With r²SCAN+rVV10, we obtain for C8H7N3O2 (space group P-1) a distance to the next valence band of 0.19 eV. With r²SCAN+rVV10, we obtain for SrPd2(111) [Fd-3m] deposited on GaSe(0001) [P-6m2] (remark: this method failed a lab check: work of separation) a work of separation of 0.88 J/m². With r²SCAN+rVV10, we obtain for ordered Mg0.2Hg0.4Cd0.4Te (space group I-4m2) (at a temperature of 300 K) a lattice thermal conductivity of 0.68 W/(m K), an isotopically pure lattice thermal conductivity of 0.69 W/(m K), a lattice thermal conductivity in 100 nm grains of 0.56 W/(m K), a lattice thermal diffusivity of 0.58 mm²/s, an isochoric heat capacity of 1.17 MJ/(m³ K) and a heat capacity weighted anharmonic linewidth percent of frequency of 5.8. With r2SCAN meta-GGA, we obtain for Sc5RuCu4 (space group P4/mmm) an elastic constant (C11) of 170 GPa, an elastic constant (C12) of 74.9 GPa, an elastic constant (C13) of 75.7 GPa, an elastic constant (C33) of 149 GPa, an elastic constant (C44) of 49.2 GPa and an elastic constant (C66) of 50.8 GPa. With r2SCAN meta-GGA, we obtain for AlYSi (space group Cmcm) a bulk modulus of 94 GPa. With HSE06 hybrid DFT, we obtain for AlCdSiN3 (space group P21) (ε_biax = -1.5% in the (100) plane) a longest distance from Al to its first shell of neighbours of 1.896 Å and a strain normal to the (100) plane of 1.133 %. With r2SCAN meta-GGA, we obtain for AlCaGeF (space group P4/nmm) (at a temperature of 300 K) a lattice thermal conductivity within one 100 nm grain (a) of 5.6 W/(m K), a lattice thermal conductivity within one 100 nm grain (b) of 5.6 W/(m K) and a lattice thermal conductivity within one 100 nm grain (c) of 1.7 W/(m K). With r2SCAN meta-GGA, we obtain for ordered Hf0.5Ti0.5Si (space group P21/m) a quadrupole coupling size (Ti) of 2.94 MHz and a highest NQR line (Ti) of 0.600 MHz. Calculations on Pt8Ce2P (space group Amm2) with r2SCAN meta-GGA (remark: the magnetic order is undecided) yield a net moment of 0.17 μB/atom. With r²SCAN+SOC, we obtain for a CuLa3(110) slab (space group P4/mmm) (12.8 Å thick film) a surface energy of 0.75 J/m2. With r²SCAN+rVV10 with HSE06 band edges, we obtain for Sc-site Zr in In3Sc2YSe6 (space group C2/m) (in the growth limit that most favours this defect) a formation energy with Fermi level in mid gap of 0.51 eV. Calculations on C15 Fe2Zr with r2SCAN meta-GGA yield a vibrational free energy (50 K) of 36 meV/atom, a vibrational free energy (100 K) of 34 meV/atom, a vibrational free energy (200 K) of 20 meV/atom, a vibrational free energy (298 K) of -5 meV/atom, a vibrational free energy (600 K) of -123 meV/atom and a vibrational free energy (1000 K) of -339 meV/atom. With r2SCAN meta-GGA, we obtain for an ordered CuGaSe1.5S0.5(101) slab (space group C2) a surface energy of 0.50 J/m2. Calculations on ordered CaSn0.5Ge0.5Se2 (space group P2/m) with MACE-MPA-0 (machine-learned potential) yield a volume of 26.5 Å³/atom. Calculations on TiLa2N3 (space group Immm) with r2SCAN meta-GGA yield a volume of 15.8 Å³/atom. With r2SCAN meta-GGA, we obtain for TlNd3 (space group Pm-3m) an elastic constant (C11) of 67.8 GPa, an elastic constant (C12) of 27.6 GPa and an elastic constant (C44) of 28.5 GPa. Calculations on zinc orthogermanate (Zn2GeO4) (space group Pbam) with DD-RSH-CAM yield a calculated band gap of 5.07 eV. In the lab, Zn2GeO4 (R-3) shows a band gap of 4.9 eV (300 K). Calculations on VCsHP3O10 (space group C2/c) with HSE06 hybrid DFT yield a calculated band gap of 3.46 eV. With r²SCAN+U, we obtain for delafossite CuGaO2 (space group R-3m) a net moment of 0.00 μB/atom. Calculations on C-site B in 21R-carborundum (space group R3m) (crystallographic site 3a located at 0, 0, 0.04) with r²SCAN with HSE06 band edges yield a zero phonon line (electron capture at charge 0) of 1.66 eV, a relaxation energy (electron capture at charge 0) of 0.34 eV, a mean phonon energy (electron capture at charge 0) of 92 meV, a lower bound on the Huang Rhys factor (electron capture at charge 0) of 3.7, a classical barrier to nonradiative capture (electron capture at charge 0) of 1.30 eV and an emission peak if radiative (electron capture at charge 0) of 1.32 eV. With HSE06 hybrid DFT, we obtain for Sn-site K complexed with Sn-site K in alpha-tin(II) oxide a binding energy (positive if they attract) (K_Sn(-1) + K_Sn(-1) → K_Sn–K_Sn(-2)) of -0.21 eV. Calculations on Ba2LaZn2TaO8 (space group P4/mmm) with r2SCAN meta-GGA yield an electrons per atom (filled shells, Zn 3d) of 9.9, a band centre from the valence band top (filled shells, Zn 3d) of -5.94 eV, an electrons per atom (filled shells, Ta 5d) of 2.3, a band centre from the valence band top (filled shells, Ta 5d) of -5.84 eV, an electrons per atom (filled shells, O 2p) of 5.1 and a band centre from the valence band top (filled shells, O 2p) of -3.66 eV. With r²SCAN+U, we obtain for Ru2NiTlO8 (space group C2/m) a states at Fermi level with spin-orbit coupling of 0.29 per eV per atom. Calculations on a neutral vacancy on the Pd sublattice (next to 8 Pd and 4 Zn) in Zn2Pd8As (space group Immm) (33-site supercell) with GGA-PBEsol yield a density of states within about 0.4 eV of the Fermi level of 0.451 states/eV per atom. With r²SCAN with HSE06 band edges, we obtain for a-ZrO2 with a largely disordered Hf3Ba metal gate, interfacial oxygen 7 nm⁻² (remark: a learned potential made the glass; doubtful) a hole barrier of 4.362 eV. Calculations on potassium nonachlorodimolybdate(III) (K3Mo2Cl9) (space group P63/m) with r²SCAN+U+rVV10 yield a mean Bader basin volume (K) of 22.2 Å³, a mean Bader basin volume (Mo) of 13.7 Å³ and a mean Bader basin volume (Cl) of 30.7 Å³. Calculations on terbium orthoferrite (TbFeO3) (space group Pnma) (at a temperature of 600 K) with r²SCAN+U yield a median free path (heat carriers) of 20 nm, a median speed (heat carriers) of 2.9 km/s and a median lifetime (heat carriers) of 6.8 ps. With r2SCAN meta-GGA, we obtain for Al2SnTe4 (space group I4) a bulk modulus of 20 GPa. With r²SCAN+rVV10, we obtain for AuBa5P (space group P21/m) a resistivity times mean free path along worst axis of 236 ×10⁻¹⁶ Ω m² and a spin polarisation of current of 93 %. Calculations on ZrYLa2As4 (space group P2/m) with r²SCAN+rVV10 yield a reflectance (450 nm) of 37 %, a reflectance (550 nm) of 39 %, a reflectance (633 nm) of 38 % and a reflectance (650 nm) of 38 %. With r²SCAN shifted to the HSE06 gap, we obtain for disilver oxide (Ag2O) (space group Cmcm) a calculated onset above band gap of 1.15 eV, an onset of direct absorption at 10 per μm of 2.37 eV, a direct absorption at 589 nm of 2.9 per μm and an efficiency of an ideal solar cell 0.5 μm thick by direct absorption of 7.1 %. Calculations on potassium bromide (KBr) (space group Pm-3m) with r²SCAN+rVV10 yield an energy of formation of -1.95 eV/atom. In the lab, KBr (NaCl type, Fm-3m) shows a formation enthalpy of -94.12 kcal/mol, or -2.041 eV/atom (298 K).